DFT results

Pb₂ZnSeS₂ (C2/c, No. 15) / r2SCAN meta-GGA / volume of the conventional unit cell (Z = 4): 587.7 Å³ / volume per atom: 24.49 Å³
Cs₃FeO₃ (C2/m, No. 12) / r2SCAN+U / volume of the conventional unit cell (28 atoms): 657.7 Å³ / volume per atom: 23.49 Å³
ErMn2Si2 (I4/mmm) / r2SCAN meta-GGA / volume of the conventional unit cell: 156.8 Å³ / number of atoms in the cell: 10 / volume per atom: 15.68 Å³
CeTe₃ (Cmcm, No. 63) / rev-vdW-DF2 / volume of the conventional unit cell (16 atoms): 494.7 Å³
AlN (Fm3̄m, No. 225) / r2SCAN meta-GGA / volume of the conventional unit cell: 65.63 Å³ / number of atoms in the cell: 8
SrZn₂GeSi (I4mm, No. 107) / DFT (PBEsol) / volume of the conventional unit cell (Z = 2): 191.3 Å³
AuCu3-type LaSn₃ / MACE-MPA-0 (machine-learned potential) / volume of the conventional unit cell: 110.6 Å³ / number of atoms in the cell: 4 / volume per atom: 27.65 Å³
Na₂Rh (Fm3̄m, No. 225) / CHGNet 0.3.0 (machine-learned potential) / volume of the conventional unit cell (12 atoms): 317.2 Å³
Zr2As2S (P-3m1) / DFT (PBE) / volume of the conventional unit cell: 120.3 Å³ / number of atoms in the cell: 5
LiNi₂O₄ (Imma, No. 74) / r2SCANh / volume of the conventional unit cell: 254.5 Å³ / number of formula units Z: 4
Ca2HgAl2 (I4/mmm) / DFT (PBEsol) / volume of the conventional unit cell (10 atoms): 258.9 Å³ / volume per atom: 25.89 Å³
K₂NaTiOF₅ (I4mm, No. 107) / SevenNet-l3i5 (machine-learned potential) / volume of the conventional unit cell (20 atoms): 305.1 Å³ / volume per atom: 15.26 Å³
NaLi₂NbO₄ (Pmn2₁, No. 31) / HSE06 hybrid DFT / volume of the conventional unit cell (16 atoms): 201.4 Å³
Cd₆HgS₃Te₄ (R3m, No. 160) / PET-MAD-S 1.6 (machine-learned potential) / volume of the conventional unit cell (hexagonal axes): 1292 Å³ / number of atoms in the cell: 42
Ba₈V₇O₂₂ (C2/m, No. 12) / r2SCAN+U / volume of the conventional unit cell: 1109 Å³ / number of formula units Z: 2 / volume per atom: 14.98 Å³
Ga₂MoO₆ (P4₂/mnm, No. 136) / r2SCAN meta-GGA / volume of the conventional unit cell: 185.8 Å³ / number of atoms in the cell: 18
Ba₂SrRuS₆ (I4/m, No. 87) / r2SCAN meta-GGA / volume of the conventional unit cell (20 atoms): 498.8 Å³ / volume per atom: 24.94 Å³
zinc-blende InSb (F4̄3m, No. 216) / RPBE / volume of the conventional unit cell (8 atoms): 303.0 Å³
KTl₂Np₃O₁₂ (R3̄m, No. 166) / r2SCAN meta-GGA / volume of the conventional unit cell (hexagonal axes, Z = 3): 939.6 Å³
GdRhSi₃ (I4mm, No. 107) / r2SCAN meta-GGA / volume of the conventional unit cell (10 atoms): 170.0 Å³
beta-GaSe / PBE+D3(BJ) / volume of the conventional unit cell: 196.2 Å³ / number of atoms in the cell: 8
Ba₄B₁₁O₂₀F (Cmc2₁, No. 36) / AM05 / volume of the conventional unit cell: 1771 Å³ / number of formula units Z: 4
AlBNP (P3m1, No. 156) / DFT (PBEsol) / volume of the conventional unit cell: 45.73 Å³ / number of atoms in the cell: 4 / volume per atom: 11.43 Å³
Co2AlGe2 (P-3m1) / r2SCAN+rVV10 / volume of the conventional unit cell: 65.60 Å³ / number of atoms in the cell: 5
KPt6Si4 (P6/mmm) / r2SCAN meta-GGA / volume of the conventional unit cell: 201.9 Å³ / number of formula units Z: 1
Ir₃Si (I4/mcm, No. 140) / r2SCAN meta-GGA / volume of the conventional unit cell: 219.4 Å³ / number of formula units Z: 4
BaEuAl₄O₈ (Imm2, No. 44) / r2SCAN meta-GGA / volume of the conventional unit cell (28 atoms): 385.6 Å³ / volume per atom: 13.77 Å³
Ca₃Ni₄Ga₂ (C2/m, No. 12) / r2SCAN meta-GGA / volume of the conventional unit cell (Z = 2): 332.3 Å³
Sn (P63/mmc) / SevenNet-0 (machine-learned potential) / volume of the conventional unit cell (8 atoms): 293.2 Å³ / volume per atom: 36.65 Å³
PtPoBr₂ (P2₁/m, No. 11) / r2SCAN+rVV10 / volume of the conventional unit cell: 214.5 Å³ / number of atoms in the cell: 8
Ge₂Te₃ (C2/m, No. 12) / r2SCAN+rVV10 / volume of the conventional unit cell (20 atoms): 706.0 Å³ / volume per atom: 35.30 Å³
Nb₂Mo₃ (I4/mmm, No. 139) / r2SCAN meta-GGA / volume of the conventional unit cell: 165.0 Å³ / number of formula units Z: 2